r2SCAN gives LaRuSi3 in I4mm an electron-phonon coupling strength of 0.47, a Σλ_ν/λ for the three lowest phonon branches (ν = 1–3) of 21 %, a superconducting transition temperature of 1.1 K, an anisotropic superconducting transition temperature of 1.3 K, a McMillan superconducting critical temperature of 1.3 K and a superconducting transition temperature from the Allen–Dynes formula of 1.3 K.
PBEsol with spin–orbit coupling gives WPt in Pmma an electron-phonon coupling strength of 0.39, a Σλ_ν/λ for the three lowest phonon branches (ν = 1–3) of 27 %, a superconducting transition temperature of 0.26 K, an anisotropic superconducting transition temperature of 0.41 K, a McMillan superconducting critical temperature of 0.29 K and a superconducting transition temperature from the Allen–Dynes formula of 0.30 K.
r2SCAN predicts that MoW in Fd-3m has an electron-phonon coupling strength of 0.31, a Σλ_ν/λ for the three lowest phonon branches (ν = 1–3) of 23 %, a superconducting transition temperature of 0.00 K, an anisotropic superconducting transition temperature of 0.00 K, an electronic specific heat coefficient γ including electron-phonon enhancement of 2.7 mJ/(K² mol of formula units) and a density of states at the Fermi level for both spins of 0.43 per eV per atom.
r2SCAN gives La2O in P4/mmm an electron-phonon coupling strength of 1.45, a Σλ_ν/λ for the three lowest phonon branches (ν = 1–3) of 61 %, a superconducting transition temperature of 12 K, an anisotropic superconducting transition temperature of 12 K, a McMillan superconducting critical temperature of 11 K and a superconducting transition temperature from the Allen–Dynes formula of 13 K.
r2SCAN predicts that CuYSi in P63/mmc has an electron-phonon coupling strength of 0.32, a Σλ_ν/λ for the three lowest phonon branches (ν = 1–3) of 26 %, a superconducting transition temperature of 0.00 K, an anisotropic superconducting transition temperature of 0.00 K, an electronic specific heat coefficient γ including electron-phonon enhancement of 4.3 mJ/(K² mol of formula units) and a density of states at the Fermi level for both spins of 0.46 per eV per atom.
PBEsol with spin–orbit coupling predicts that W2N (ditungsten nitride) in P63/mmc has an electron-phonon coupling strength of 0.48, a Σλ_ν/λ for the three lowest phonon branches (ν = 1–3) of 27 %, a superconducting transition temperature of 1.3 K, an anisotropic superconducting transition temperature of 1.6 K, a McMillan superconducting critical temperature of 1.6 K and a superconducting transition temperature from the Allen–Dynes formula of 1.6 K.
Experimentally, TaN (P-62m) has a superconducting temperature of 1.8 K (ε, hexagonal). r2SCAN predicts that epsilon-tantalum nitride in P-62m has an electron-phonon coupling strength of 0.12, a Σλ_ν/λ for the three lowest phonon branches (ν = 1–3) of 27 %, a superconducting transition temperature of 0.00 K, an anisotropic superconducting transition temperature of 0.00 K, an electronic specific heat coefficient γ including electron-phonon enhancement of 0.43 mJ/(K² mol of formula units) and a density of states at the Fermi level for both spins of 0.08 per eV per atom.
r2SCAN gives Sc3ZnO in Pm-3m an electron-phonon coupling strength of 0.20, a Σλ_ν/λ for the three lowest phonon branches (ν = 1–3) of 12 %, a superconducting transition temperature of 0.00 K, an anisotropic superconducting transition temperature of 0.00 K, an electronic specific heat coefficient γ including electron-phonon enhancement of 6.0 mJ/(K² mol of formula units) and a density of states at the Fermi level for both spins of 0.42 per eV per atom.
r2SCAN gives Pd2ZrSi2 in I4/mmm an electron-phonon coupling strength of 0.53, a Σλ_ν/λ for the three lowest phonon branches (ν = 1–3) of 45 %, a superconducting transition temperature of 1.4 K, an anisotropic superconducting transition temperature of 1.6 K, a McMillan superconducting critical temperature of 1.6 K and a superconducting transition temperature from the Allen–Dynes formula of 1.6 K.
r2SCAN predicts that ZrTiN in Pmmn has an electron-phonon coupling strength of 0.58, a Σλ_ν/λ for the three lowest phonon branches (ν = 1–3) of 32 %, a superconducting transition temperature of 3.3 K, an anisotropic superconducting transition temperature of 3.9 K, a McMillan superconducting critical temperature of 3.7 K and a superconducting transition temperature from the Allen–Dynes formula of 3.8 K.
r2SCAN gives Tb3Cu4Si4 in Immm an electron-phonon coupling strength of 0.17, a Σλ_ν/λ for the three lowest phonon branches (ν = 1–3) of 15 %, a superconducting T_c without 4f moments of 0.00 K, a T_c (anisotropic gap, no 4f moments) of 0.00 K, an electronic specific heat coefficient γ including electron-phonon enhancement of 6.0 mJ/(K² mol of formula units) and a density of states at the Fermi level for both spins of 0.20 per eV per atom.
PBEsol with spin–orbit coupling predicts that NiPtCuGa in Pmmm has an electron-phonon coupling strength of 0.15, a Σλ_ν/λ for the three lowest phonon branches (ν = 1–3) of 45 %, a superconducting transition temperature of 0.00 K, an anisotropic superconducting transition temperature of 0.00 K, an electronic specific heat coefficient γ including electron-phonon enhancement of 3.1 mJ/(K² mol of formula units) and a density of states at the Fermi level for both spins of 0.28 per eV per atom.
r2SCAN gives Zn6Ca2Ge3 in P-62m an electron-phonon coupling strength of 0.44, a Σλ_ν/λ for the three lowest phonon branches (ν = 1–3) of 28 %, a superconducting transition temperature of 0.42 K, an anisotropic superconducting transition temperature of 0.43 K, a McMillan superconducting critical temperature of 0.49 K and a superconducting transition temperature from the Allen–Dynes formula of 0.49 K.
r2SCAN predicts that CdPd2Sm2 in P4/mbm has an electron-phonon coupling strength of 0.60, a Σλ_ν/λ for the three lowest phonon branches (ν = 1–3) of 17 %, a superconducting T_c without 4f moments of 1.5 K, a T_c (anisotropic gap, no 4f moments) of 1.9 K, a T_c (McMillan, no 4f moments) of 1.6 K and an Allen–Dynes T_c neglecting 4f magnetic moments of 1.7 K.
PBEsol with spin–orbit coupling predicts that Heusler SnNi2Sc has an electron-phonon coupling strength of 0.49, a Σλ_ν/λ for the three lowest phonon branches (ν = 1–3) of 56 %, a superconducting transition temperature of 0.82 K, an anisotropic superconducting transition temperature of 0.98 K, a McMillan superconducting critical temperature of 0.91 K and a superconducting transition temperature from the Allen–Dynes formula of 0.93 K.